DFT results

Compound; Space group; System; Method; Result
Nb5N6(10-10) [P63/mcm]/TiAl3(112) [I4/mmm]; -; -; r²SCAN+rVV10; "work of separation 3.29 J/m²; shortest distance across 2.03 Å; contact potential -0.64 eV"
NaLiIrF6; P-31c; -; r2SCAN; "electrons per atom (filled shells, Ir 5d) 6.4; band centre from the valence band top (filled shells, Ir 5d) -3.31 eV; electrons per atom (filled shells, F 2p) 5.6; band centre from the valence band top (filled shells, F 2p) -4.54 eV"
Ba2HfRuO6; Fm-3m; -; r2SCAN; net magnetic moment 0.2 μB/atom
BaBi2Ta2O9; I4/mmm; -; PBEsol; formation energy -2.5 eV/atom
VSbO4 (vanadium antimonate); I41md; -; r2SCAN; bulk modulus 218 GPa
Sm9Ga4; I4/m; -; r2SCAN; elastic constant (C16) -0.5 GPa
Sr2NbO4; I4/mmm; -; r2SCAN; lowest optical phonon at the zone centre (negative if imaginary) 93.62 cm⁻¹
Ba6PtO5; C2/m; -; r2SCAN; "electron mass (along b) 0.79 m_e; electron mass (at 11° from a) 0.97 m_e; electron mass (at 11° from the normal to the ab plane) 1.3 m_e"
Y6RuGa2; P31m; -; r2SCAN; "lattice constant a 7.823 Å; lattice constant c 4.358 Å"
CaHfTi2O7; P-1; titanium monovacancy, 2i site at (0.08, 0.48, 0.25); r²SCAN with HSE06 band edges; "transition level above valence band (+4/+3) 0.57 eV; transition level below conduction band (+4/+3) 4.06 eV; transition level above valence band (+1/0) 1.46 eV; transition level below conduction band (+1/0) 3.17 eV; transition level above valence band (0/-3) 1.76 eV; transition level below conduction band (0/-3) 2.87 eV"
ordered Ga0.25Al0.75Sb; P-43m; antimony monovacancy, growth conditions most conducive to defect formation; r²SCAN+rVV10 with HSE06 band edges; formation energy with Fermi level in mid gap 3.29 eV
Ti5Sn3Se; P63/mcm; -; r2SCAN; states at the Fermi level 0.55 per eV per atom